Simulation summary

Crystal	Space group	Method	Result
LaMn3Ti4O12	Im-3	r2SCAN	avg. spin mag. moment per Mn (own + induced) 5.13 μ_B
Au1 O6 Pt3	Cmmm, #65	r2SCAN	avg. spin mag. moment per Au (own + induced) 0.90 μ_B